Simulation summary

At the DFT-r2SCAN level, K2ScSbS4 (space group P2/m) shows a mean distance from S to its 3 nearest neighbours of 2.696 Å.

At the DD-RSH-CAM level, Al on Si's site in sillimanite (Al2SiO5) (space group Pnma) shows a transition level above valence band (+1/0) of 0.98 eV, a transition level below conduction band (+1/0) of 8.57 eV, a transition level above valence band (0/-1) of 3.49 eV and a transition level below conduction band (0/-1) of 6.06 eV.

According to DFT-r2SCAN, NiPd5As4 (space group C2/m) has an interband ε2 (3 eV) of 10 and an interband ε2 (5 eV) of 8.5.

According to DFT-r2SCAN, Ag4Au3Zn (space group C2/m) has a field gradient Vzz (Zn) of -1.09 ×10²¹ V/m², a field gradient's asymmetry (Zn) of 0.33, a quadrupole coupling size (Zn) of 3.23 MHz and a highest NQR line (Zn) of 0.949 MHz.

According to DFT-r2SCAN, AgBiF4 (space group I41/amd) has a field gradient Vzz (Ag) of 1.54 ×10²¹ V/m², a field gradient's asymmetry (Ag) of 0.00, a field gradient Vzz (Bi) of -4.04 ×10²¹ V/m², a field gradient's asymmetry (Bi) of 0.00, a quadrupole coupling size (Bi) of 41.2 MHz and a highest NQR line (Bi) of 6.87 MHz.

According to SOGGA11, FeAlSn (space group I4mm) (+0.75% biaxial strain in the (001) plane) has a volume of 16.6 Å³/atom.

According to r2SCAN+D4, IrAsS (space group R3m) has a formation energy of -0.40 eV/atom.

According to r2SCAN shifted to the HSE06 gap, Ca2CuNSe (space group P4/mmm) has a calculated onset above band gap of 0.85 eV, an onset of direct absorption at 10 per μm of 2.88 eV, a direct absorption at 589 nm of 0.00 per μm and an efficiency of an ideal solar cell 0.5 μm thick by direct absorption of 9.0 %.

According to DFT-r2SCAN, Cu3Mo2O10 (space group P21/c) has an elastic constant (C44) of 25.4 GPa, an elastic constant (C55) of 35.6 GPa, an elastic constant (C66) of 28.1 GPa, an elastic constant (C15) of 5.6 GPa, an elastic constant (C25) of -0.8 GPa and an elastic constant (C35) of 14.7 GPa.

At the DFT-r2SCAN level, cementite-type Pd3P shows a bulk modulus of 161 GPa.

At the DFT-r2SCAN level, ZnAl2S4 (space group R32) shows a magnetic moment of 0.00 μB/atom.

At the r2SCAN with HSE06 band edges level, burpalite (Na2CaZrSi2O7F2) shows a p type limit above valence band of 2.48 eV.